Computed values

Task: estimate the r2SCAN result for Zr3TaCN3 in P4/mmm.
Answer: cell volume V 94.80 Å³ and number of formula units Z 1